Calculated properties

formula, symmetry, case, functional, cubic forces at classical thermal displacements percent of harmonic, four phonon percent of heat carrying phonons scattering, tunnelling percent of conductivity
Nd2NiMnO6 double perovskite, -, absolute temperature 600 K, r2SCAN+U, 20, 7, 18
Ba2CoSi2O7, "C2/c, No. 15", absolute temperature 600 K, r2SCAN+U, 21, 14, 28
SnMoO2, P2/c, at 300 K, r2SCAN+U+rVV10, 18, 17, 2
FePO4, Cmcm, at 600 K, r2SCAN+U, 17, 13, 12